Simulation summary

Task: estimate the DFT (r2SCAN) result for alpha-Si3N4 [P31c] (+2.25% shear deformation between [0001] and [11-20]).
Answer: energy difference ΔE with respect to the unstrained lattice 2.262 meV per atom and τ_shear 3.089 GPa

Q: What does r²SCAN+rVV10 give for NH4ReCl6 [C2/c]?
A: The DOS at the Fermi level (SOC included) is 0.32 per eV per atom.

Task: estimate the DFT (PBEsol) result for GaAl4As5 [I-4m2] (+1% axial strain in the [110] direction).
Answer: calculated direct gap Eg,dir 1.293 eV

Task: estimate the DFT (r2SCAN) result for Fr2CuH3 [C2/c].
Answer: energy above the convex hull 0.0 meV per atom, theoretical density 5.53 g/cc and DFT+SOC formation energy -0.141 eV/atom

Task: estimate the HISS result for W4Cr5 [I4/mmm].
Answer: calculated bandgap energy 0.00 eV

Q: What does r²SCAN+U give for MgGaCrO4 [P4122]?
A: The magnesium electric field gradient (Vzz) is 0.079 ×10²¹ V/m², the electric field gradient asymmetry η at the magnesium nucleus is 0.75, the Mg quadrupolar coupling constant CQ (absolute value) is 0.380 MHz, the frequency of the uppermost Mg NQR line is 0.105 MHz, the gallium electric field gradient (Vzz) is -2.04 ×10²¹ V/m² and the electric field gradient asymmetry η at the gallium nucleus is 0.01.

Q: What does DFT (r2SCAN) give for Cu4AgSb [F-43m]?
A: The average net Bader charge per Cu atom is -0.04 e, the average net Bader charge per Ag atom is 0.05 e and the average net Bader charge per Sb atom is 0.10 e.

Q: What does SOGGA11 give for Co4Ni2Pt3 [C2/m]?
A: The volume is 13.1 Å3/atom.

Task: estimate the DFT (r2SCAN) result for Cu5(SeO3)4Cl2 [P21/c].
Answer: CBM effective mass 35.00 m0

Q: What does r²SCAN+rVV10 give for Cs(C2HO4)(C2H2O4)·2H2O [P-1]?
A: The compression modulus is 23 GPa.

Task: estimate the CHGNet 0.3.0 (machine-learned potential) result for LiSrP [P-6m2] (-1.2% biaxial strain in the (11-20) plane).
Answer: volume 22.6 Å3/atom

Task: estimate the r²SCAN+rVV10 result for the YbCd2Sb2(10-10) surface [P-3m1] (terminated by Cd (out of CdSb), with Sb (out of CdSb) and Yb beneath).
Answer: WF 4.27 eV

Task: estimate the r²SCAN+U result for TiV2O4 [Cmmm].
Answer: maximum local moment m_max 2.11 Bohr magnetons, magnetic polarization J 0.00 T and energy change from FM to the most stable non-FM ordering -213 meV per magnetic atom

Q: What does rSCAN give for KAuSi2 [P4/mmm]?
A: The hole effective mass mh* harmonically averaged over directions is 0.511 m0.

Task: estimate the hybrid DFT (HSE06) result for Sc4InSnC2 [P-6m2].
Answer: heat of formation -0.77 eV/atom

Q: What does r²SCAN+rVV10 give for Rb3Ac3UTe8 [R-3m]?
A: The energy above the convex hull is 47 meV per atom, the cohesive energy (E_coh) is 4.24 eV/atom and the theoretical density is 5.44 g/cc.

Q: What does r²SCAN+rVV10 give for Cd3ZnTe4 [P-43m] (remark: without LO-TO splitting)?
A: The highest phonon wavenumber at q = 0 (without LO–TO splitting) is 166 1/cm.

Task: estimate the DFT (r2SCAN) result for Sc2MgSnN [P4/mmm] (remark: metallic, and in good metals electrons carry most of the heat).
Answer: K/μ 1.35, speed of sound (longitudinal) 6.61 km/s, shear-wave speed cs 4.04 km/s, average sound velocity 4.46 km/s, θ_Debye 515 K and κ_min 1.2 W/mK

Q: What does DFT (r2SCAN) give for Sr2CrPt3As4 [P-4m2]?
A: The compression modulus is 101 GPa.

Task: estimate the v2-sregTM result for Au2CdSiSe3Te [Cm].
Answer: hole effective mass mh* harmonically averaged over directions 0.448 m0

Task: estimate the r²SCAN+rVV10 result for a configurationally random alloy of CdSe0.25Te0.75 [P63mc].
Answer: mixing energy per atom (ΔE_mix) 7.9 meV per atom, enthalpic interaction parameter 0.085 eV per shared site, theoretical density 5.74 g/cc and (V − V_Vegard)/V_Vegard -0.2 %

Q: What does hybrid DFT (HSE06) give for SbSeCl [Pnma]?
A: The calculated Eg^dir is 2.21 eV, the calculated electronic band gap Eg with SOC included is 2.04 eV and the calculated smallest direct gap including spin–orbit coupling (SOC) is 2.09 eV.

Q: What does r²SCAN+rVV10 give for GaAlBr4 [Pnna]?
A: The energy above the convex hull is 5 meV per atom, the cohesive energy (E_coh) is 3.15 eV/atom and the theoretical density is 3.76 g/cc.

Q: What does r²SCAN+rVV10 give for C3H7N3O3S [P21/c]?
A: The heat of formation is -0.45 eV/atom.